First-principles data

* Cs4Sc3NpSe8 [No. 166]: r2SCAN+rVV10 opposite-spin valence band edge below the VBM 1.30 eV, fully spin-polarised energy range at the bottom of the conduction band 0.08 eV
* La6RhO12 [No. 148]: r2SCAN opposite-spin valence band edge below the VBM 0.03 eV, fully spin-polarised energy range at the bottom of the conduction band 2.25 eV
* C2H6O6P2Pu [No. 14]: r2SCAN+rVV10 opposite-spin valence band edge below the VBM 1.03 eV, fully spin-polarised energy range at the bottom of the conduction band 0.97 eV
* CrV3O8 [No. 8]: r2SCAN+U opposite-spin valence band edge below the VBM 2.40 eV, fully spin-polarised energy range at the bottom of the conduction band 0.86 eV
* La4V5Si4O22 [P-1]: r2SCAN+U opposite-spin valence band edge below the VBM 2.31 eV, fully spin-polarised energy range at the bottom of the conduction band 0.68 eV
* Na6(AsF6)F6 [No. 2]: r2SCAN opposite-spin valence band edge below the VBM 0.04 eV, fully spin-polarised energy range at the bottom of the conduction band 3.53 eV
* Mg2CrF6 [P42/mnm]: r2SCAN+U opposite-spin valence band edge below the VBM 4.92 eV, fully spin-polarised energy range at the bottom of the conduction band 1.09 eV
* Mn3O4F2 [No. 12]: r2SCAN+U opposite-spin valence band edge below the VBM 0.04 eV, fully spin-polarised energy range at the bottom of the conduction band 1.44 eV